the 2D heterostructure PtSe2/MoSi2N4 was studied in HSE06 with r²SCAN's spin-orbit shift, where its computed energy gap of MoSi2N4 equals 2.40 eV and its computed energy gap of PtSe2 equals 1.74 eV.

Ba4TaP4 (space group P42/nmc) was studied in r²SCAN+rVV10, where its ρλ product along the least favorable axis equals 215 ×10⁻¹⁶ Ω m² and its spin polarization of the current equals 66 %.

Na3Be2F8 (space group No. 166) was studied in r2SCAN, where its computed band gap equals 0.0 eV.

Co2PtNi3 (space group P3m1) (-3.6% biaxial strain in the (0001) plane, other dimensions held) was studied in PBEsol (remark: doubtful), where its MAE per atom (> 0 for easy axis) equals 0.268 meV atom⁻¹ and its K_MCA (> 0 for an easy axis) equals 4.035 MJ/m³.

Within r²SCAN+U+rVV10, CdFeCl4 (space group No. 82) is found to have a dNN(Fe–Cl) of 2.32 Å and a dNN(Cd–Cl) of 2.48 Å.

BaAgAu4Sn2 (space group R-3m) was studied in r2SCAN, where its formation energy equals -0.3 eV atom⁻¹.

Within modified Tersoff (force field), Si-III (at 4 GPa) is found to have a lowest optical phonon frequency at Γ (imaginary shown as negative) of -107.9 cm-1.

Within r2SCAN, LaAg3Al2 (space group No. 191) is found to have an average atomic basin volume of lanthanum from Bader analysis of 24.1 Å3, an average atomic basin volume of silver from Bader analysis of 24.0 Å3 and an average atomic basin volume of aluminum from Bader analysis of 12.7 Å3.

Within r²SCAN+rVV10, GaAlSb2 (space group No. 122) is found to have a one-dimensional rms displacement of Ga atoms at 298 K of 0.107 Å, a one-dimensional rms displacement of Al atoms at 298 K of 0.105 Å and a one-dimensional rms displacement of Sb atoms at 298 K of 0.098 Å.

LiZrRhSn (space group No. 216) was studied in LDA, where its hole effective mass (harmonic mean over directions) equals 0.941 mₑ, its Hill shear modulus equals 74.80 GPa, its Young's modulus (Voigt–Reuss–Hill average) equals 191.8 GPa, its single-crystal elastic constant C11 equals 212.8 GPa and its single-crystal elastic constant C12 equals 113.7 GPa.

InVO4 (space group No. 12) was studied in r2SCAN, where its occupation n_5s per In atom equals 0.5, its In 5s-band center vs. VBM (occupied states) equals -5.37 eV, its occupation n_5p per In atom equals 0.6, its In 5p-band center vs. VBM (occupied states) equals -3.69 eV, its occupation n_3d per V atom equals 2.9 and its V 3d-band center vs. VBM (occupied states) equals -3.58 eV.

Cu2Au8In (space group No. 12) was studied in r2SCAN, where its volume-normalised absorption cross-section of a small spherical particle in water over 400–700 nm equals 27 μm²/μm³ and its volume-normalised absorption cross-section of a small spherical particle in water over 700–1350 nm equals 1.5 μm²/μm³.

Within r2SCAN, Hf9InSn2 (space group No. 123) is found to have an ωp of 2.97 eV, an rms Fermi velocity ⟨v_F²⟩^(1/2) of 3.59 ×10⁵ m/s, a λ × ρ0 of 21.3 ×10⁻¹⁶ Ω m², a smallest intraband plasma frequency of 2.58 eV, a maximum plasma frequency of 3.15 eV and a best-axis ρλ of 19.2 ×10⁻¹⁶ Ω m².

the Fm-3m Al(100)/I4/mmm Sr2TiO4(001) contact was studied in r²SCAN+rVV10 with HSE06 band edges (remark: this method failed a lab check: a barrier's change between two metals on one substrate), where its n-type SBH equals -0.0917 eV and its p-type SBH equals 3.63 eV.

C12H12GdNaO12 (space group No. 20) was studied in r²SCAN+rVV10 shifted to the HSE06 gap, where its optical absorption edge at 1 μm⁻¹ (direct transitions only) equals 4.48 eV, its computed absorption onset relative to the band gap equals 0.70 eV, its optical absorption edge at 10 μm⁻¹ (direct transitions only) equals 4.53 eV, its direct-transition absorption coefficient α(589 nm) equals 0.00 per μm and its ideal PCE at 0.5 μm absorber thickness (direct transitions only) equals 0.0 %.

Sc2Zr2FeRuCo2 (space group No. 107) (+1.2% biaxial strain in the (001) plane) was studied in PET-OMat-S (machine-learned potential), where its lowest optical phonon frequency at Γ (imaginary shown as negative) equals 110.8 cm-1.

Within HSE06 + SOC, CB electrons in HfAuIn (space group No. 216) is found to have a Seebeck coefficient (1e+18 cm⁻³ doping, 600 K) of -415 uV/K, a Seebeck coefficient (1e+19 cm⁻³ doping, 600 K) of -377 uV/K, a Seebeck coefficient (1e+20 cm⁻³ doping, 600 K) of -193 uV/K and a Seebeck coefficient (1e+21 cm⁻³ doping, 600 K) of -63 uV/K.

Within r2SCAN, Sr2AuSn3 (space group No. 8) is found to have a computed band gap of 0.0 eV.

Within r2SCAN, Ra2Mn3Sb2O2 (space group No. 139) is found to have a net magnetic moment μ of 0.0 μB per atom.

Within r²SCAN+rVV10, Cs2KCuCl6 (space group No. 225) is found to have a dNN(Cu–Cl) of 2.34 Å, a dNN(K–Cl) of 2.93 Å and a dNN(Cs–Cl) of 3.74 Å.

Within HSE06+D3(BJ), a 2D form of CuRuBr6 (space group No. 12) (2 layers) is found to have a computed band gap of 1.2 eV.

La10Si8O3 (space group No. 191) was studied in r2SCAN, where its G equals 50.5 GPa, its tensile modulus equals 126 GPa, its negative ratio of transverse to axial strain equals 0.25, its ρ equals 5.65 g cm⁻³, its modulus of hydrostatic compression equals 83.1 GPa and its elastic anisotropy (universal index) equals 0.16.

cobalt-zirconium-aluminum-silicon glass (74 at.% Co, 11 at.% Zr, 10 at.% Al and 5 at.% Si) was studied in r2SCAN (remark: a learned potential made the glass), where its mass density equals 7.699 g cm⁻³ and its formation energy equals -0.096 eV atom⁻¹.

Within r2SCAN, LiPd2Al4 (space group No. 166) is found to have an ωp of 7.67 eV, an rms Fermi velocity ⟨v_F²⟩^(1/2) of 10.8 ×10⁵ m/s, a λ × ρ0 of 9.24 ×10⁻¹⁶ Ω m², a smallest intraband plasma frequency of 7.31 eV, a maximum plasma frequency of 7.84 eV and a best-axis ρλ of 8.84 ×10⁻¹⁶ Ω m².

Nb2VO7 (space group No. 123) was studied in r²SCAN+U+rVV10, where its average volume per atom equals 13 Å3/atom.

an AgCu2O2(SO4)2(10-1) slab (space group No. 12) (terminated by half a plane of Ag, with O beneath) was studied in r2SCAN, where its magnetization integrated within the sphere around each topmost O atom equals 0.00 μ_B.

NaSbTe2 (space group No. 160) was studied in PBEsol (remark: doubtful), where its low-frequency dielectric constant equals 43.

Within r2SCAN, BaAl4O7 (space group No. 62) is found to have an average atomic basin volume of barium from Bader analysis of 26.7 Å3, an average atomic basin volume of aluminum from Bader analysis of 3.5 Å3 and an average atomic basin volume of oxygen from Bader analysis of 17.3 Å3.

CaBi2O6 (space group No. 136) was studied in HSE06 + SOC, where its σaa/τ at zero doping and T = 600 K equals 0.00037 ×10¹⁸ per Ω m s, its σaa/τ at zero doping and T = 900 K equals 0.017 ×10¹⁸ per Ω m s, its intrinsic c-axis conductivity normalised by the relaxation time τ at 600 K equals 0.00041 ×10¹⁸ per Ω m s and its intrinsic c-axis conductivity normalised by the relaxation time τ at 900 K equals 0.019 ×10¹⁸ per Ω m s.

Rb2SnBrCl5 (space group No. 107) was studied in r²SCAN+rVV10 shifted to the HSE06 gap, where its static index of refraction (electronic only) equals 1.76, its electronic part of the relative permittivity (εel) equals 3.11, its index of refraction n for 589 nm light equals 1.80, its zero-frequency electronic birefringence Δn(0) equals 0.025, its double refraction for 589 nm light equals 0.031 and its V-number equals 30.

Within mBJ, Cs4Mg2Cd2Sb3As (space group No. 42) (at 2 GPa) is found to have a hole effective mass (harmonic mean over directions) of 0.495 mₑ.

Mg2NbPt3Sb3 (space group Cc) was studied in r2SCAN, where its mean net atomic charge of Mg from Bader analysis equals 1.64 e, its mean net atomic charge of Nb from Bader analysis equals 1.47 e, its mean net atomic charge of Pt from Bader analysis equals -1.64 e and its mean net atomic charge of Sb from Bader analysis equals 0.05 e.